First-principles data

Calculations on YBi(PO4)2 (I-4m2) with r2SCAN meta-GGA yield a NLO coefficient d_powder of 0.21 pm/V, a d_max for E(2ω) ∥ E(ω) of 0.28 pm/V and a Miller δ of 0.013 pm/V.

With r2SCAN+rVV10, we obtain for cubic perovskite BaSiO3 (#221) an average volume per atom of 10.8 Å³ per atom.

With r2SCAN+rVV10, we obtain for I4/mmm In(101) on C2/m NbAs2(20-1), fit 4 a work of separation of 1.37 J/m², a minimum interfacial distance of 2.73 angstrom and a contact potential difference of -1.18 eV.

Calculations on In2IrLa4 (#12) with r2SCAN meta-GGA yield a L* value of 77, a color coordinate a* of -1, a color parameter b* of 7 and a chroma (C*_ab) of 7.